DFT results

compound & symmetry & method & remark & result \\
\hline
gold indium telluride (AuInTe$_{2}$) & Ibam & ensemble Monte Carlo (on r²SCAN's valleys corrected by HSE06) & with imaginary phonons left out & drop in electron drift velocity from its peak to its value at twice the peak field 24 %; maximum of the electron velocity–field curve 0.77 10⁷ cm/s; field E at which electron v$_{d}$ reaches 90% of v$_{max}$ 9.4 kV/cm; MC-simulated electron mobility μ$_{n}$ along the applied field 930 cm²/(V s); field strength at which the electron drift velocity v$_{d}$ peaks 14 kV/cm; electron ⟨v⟩ over the first 50 nm travelled at F = 100 kV/cm 2.11 10⁷ cm/s \\
potassium vanadium oxide (K$_{2}$V$_{8}$O$_{21}$) & C2/m & HSE06 hybrid DFT & - & calculated direct band gap 2.68 eV; calculated band gap including spin-orbit coupling 2.38 eV \\